Simulation summary

r2SCAN gives VNbO₄ (Pbcn, No. 60) a unit cell volume (24 atoms) of 257.8 Å³.
PBE gives ordered InSb₀.₂₅As₀.₇₅ (P-43m, No. 215) a unit cell volume of 253.0 Å³ and a number of atoms in the cell of 8.
r²SCAN+rVV10 gives GaNaPo₂ (I4/mcm, No. 140) a unit cell volume (Z = 4) of 487.4 Å³.
MACE-MPA-0 (machine-learned potential) gives AgSc₃Y₂Se₈ (R3m, No. 160) a unit cell volume (hexagonal axes) of 1151 Å³, a number of atoms in the cell of 42 and a volume per atom of 27.41 Å³.
r2SCAN gives Zn₄Co₅Ta (P4/mmm, No. 123) a unit cell volume (Z = 1) of 124.4 Å³.
r2SCAN predicts that Se₃O₄ (R-3, No. 148) has a unit cell volume (hexagonal axes, 126 atoms) of 2414 Å³.
r²SCAN+rVV10 gives Sr3Ru(CN)4 (R3m) a unit cell volume (hexagonal axes, 36 atoms) of 643.7 Å³.
r2SCAN gives ordered Hf₀.₅Ti₀.₅O₂ (I4₁/amd, No. 141) a unit cell volume of 291.4 Å³ and a number of atoms in the cell of 24.